First-principles data

With r2SCAN+U, we obtain for orthorhombic RbIn2CrF6 in Pnnm a 3d orbital population per Cr atom (occupied states) of 3.9, an occupied Cr 3d band centre relative to the VBM of -2.87 eV, a 2p orbital population per F atom (occupied states) of 5.6 and an occupied F 2p band centre relative to the VBM of -4.40 eV. Calculations on orthorhombic GdThB8 in Cmmm with DFT (r2SCAN) yield a 5f orbital population per Th atom (occupied states) of 0.7, an occupied Th 5f band centre relative to EF of -2.60 eV, a 2p orbital population per B atom (occupied states) of 2.4 and an occupied B 2p band centre relative to EF of -5.28 eV. Calculations on WNi2Rh in Pmmn with DFT (r2SCAN) yield a 5d orbital population per W atom (occupied states) of 4.9, an occupied W 5d band centre relative to EF of -3.56 eV, a 3d orbital population per Ni atom (occupied states) of 8.8, an occupied Ni 3d band centre relative to EF of -2.27 eV, a 4d orbital population per Rh atom (occupied states) of 8.3 and an occupied Rh 4d band centre relative to EF of -3.65 eV. With DFT (r2SCAN), we obtain for K3Ti2TaO8 in P-3m1 a 3p orbital population per K atom (occupied states) of 6.0, an occupied K 3p band centre relative to the VBM of -11.59 eV, a 3d orbital population per Ti atom (occupied states) of 2.1, an occupied Ti 3d band centre relative to the VBM of -2.28 eV, a 5d orbital population per Ta atom (occupied states) of 2.3 and an occupied Ta 5d band centre relative to the VBM of -3.76 eV. With r2SCAN+rVV10, we obtain for monoclinic C8H24Cl2N2Si4 in P2_1/c a 2p orbital population per N atom (occupied states) of 4.6, an occupied N 2p band centre relative to the VBM of -2.77 eV, a 1s orbital population per H atom (occupied states) of 0.7, an occupied H 1s band centre relative to the VBM of -5.00 eV, a 3p orbital population per Si atom (occupied states) of 1.4 and an occupied Si 3p band centre relative to the VBM of -3.84 eV. With DFT (r2SCAN), we obtain for Sc4SnS2 in Cmcm a 3p orbital population per S atom (occupied states) of 4.7 and an occupied S 3p band centre relative to EF of -5.51 eV. With r2SCAN+rVV10, we obtain for orthorhombic C4H11NO2S in Pmn2_1 a 2p orbital population per C atom (occupied states) of 3.3, an occupied C 2p band centre relative to the VBM of -3.39 eV, a 1s orbital population per H atom (occupied states) of 0.7, an occupied H 1s band centre relative to the VBM of -4.85 eV, a 2p orbital population per O atom (occupied states) of 4.8 and an occupied O 2p band centre relative to the VBM of -2.39 eV. Calculations on triclinic C26H18Br2N2Ni in P-1 with r2SCAN+rVV10 yield a 2p orbital population per N atom (occupied states) of 3.2, an occupied N 2p band centre relative to the VBM of -5.51 eV, a 1s orbital population per H atom (occupied states) of 0.7, an occupied H 1s band centre relative to the VBM of -5.66 eV, a 3d orbital population per Ni atom (occupied states) of 8.6 and an occupied Ni 3d band centre relative to the VBM of -1.29 eV. Calculations on monoclinic Na3Pb2TaSe6 in C2/m with r2SCAN+rVV10 yield a 6s orbital population per Pb atom (occupied states) of 1.9, an occupied Pb 6s band centre relative to the VBM of -7.34 eV, a 6p orbital population per Pb atom (occupied states) of 1.6, a 5d orbital population per Ta atom (occupied states) of 3.5, a 4p orbital population per Se atom (occupied states) of 4.8 and an occupied Se 4p band centre relative to the VBM of -2.60 eV. With DFT (r2SCAN), we obtain for orthorhombic Ni2VS4 in Imma a 3d orbital population per Ni atom (occupied states) of 8.6, an occupied Ni 3d band centre relative to EF of -2.49 eV, a 3d orbital population per V atom (occupied states) of 3.7, an occupied V 3d band centre relative to EF of -2.30 eV, a 3p orbital population per S atom (occupied states) of 4.6 and an occupied S 3p band centre relative to EF of -3.95 eV. With r2SCAN+rVV10, we obtain for hexagonal Ni2AsSe2 in P6_3/mmc a 3d orbital population per Ni atom (occupied states) of 8.7, an occupied Ni 3d band centre relative to EF of -2.50 eV, a 4s orbital population per As atom (occupied states) of 1.7, an occupied As 4s band centre relative to EF of -11.75 eV, a 4p orbital population per As atom (occupied states) of 3.5 and an occupied As 4p band centre relative to EF of -4.53 eV. With DFT (r2SCAN), we obtain for orthorhombic ScCoIn in Cmcm a 3d orbital population per Sc atom (occupied states) of 1.9, an occupied Sc 3d band centre relative to EF of -1.71 eV, a 3d orbital population per Co atom (occupied states) of 7.8, an occupied Co 3d band centre relative to EF of -2.00 eV, a 5s orbital population per In atom (occupied states) of 1.2 and an occupied In 5s band centre relative to EF of -6.17 eV.